Simulation summary

We ran DFT (r2SCAN) on KSiON in Ima2, No. 46 and found that its cell volume (16 atoms) is 214.6 Å³.
When Hf$_4$Co$_7$Ge$_6$ in Im$\bar{3}$m, No. 229 is calculated with DFT-PBE, the unit-cell volume is 481.7 Å³ and the number of formula units Z is 2.
When scheelite-type AgTcO$_4$ is calculated with DFT (r2SCAN), the cell volume (24 atoms) is 324.7 Å³.
We ran r2SCAN+rVV10 on Ti$_6$O in P$\bar{3}$1m, No. 162 and found that its unit cell volume is 105.8 Å³ and its number of atoms in the cell is 7.
When ordered WS$_{0.5}$Se$_{1.5}$ in P3m1, No. 156 is calculated with vdW-DF2, the unit-cell volume is 135.3 Å³, the number of atoms in the cell is 6 and the volume per atom is 22.55 Å³.
We ran DFT (r2SCAN) on Cu$_3$Pt$_2$Ag$_4$ in Fmm2, No. 42 and found that its unit cell volume is 539.9 Å³ and its number of formula units Z is 4.
When Mo$_7$Pt in P4/mmm, No. 123 is calculated with SevenNet-0 (machine-learned potential), the cell volume is 126.7 Å³, the number of atoms in the cell is 8 and the volume per atom is 15.84 Å³.
When Ti$_3$Ni$_4$Ge$_4$ in Immm, No. 71 is calculated with DFT-PBEsol, the cell volume V is 297.8 Å³ and the number of formula units Z is 2.
When Heusler TiPd$_2$Sn in Fm$\bar{3}$m, No. 225 is calculated with DFT (r2SCAN), the volume of the unit cell (Z = 4) is 264.4 Å³ and the volume per atom is 16.52 Å³.
When LaKF$_4$ in P4/mmm, No. 123 is calculated with DFT (LDA), the conventional cell volume is 95.53 Å³, the number of formula units Z is 1 and the volume per atom is 15.92 Å³.
When K$_2$ThIrO$_6$ in Fm$\bar{3}$m, No. 225 is calculated with DFT (r2SCAN), the conventional cell volume is 595.6 Å³, the number of formula units Z is 4 and the volume per atom is 14.89 Å³.
When TaRu in P4/mmm is calculated with DFT (r2SCAN), the volume of the conventional unit cell (Z = 1) is 31.44 Å³ and the volume per atom is 15.72 Å³.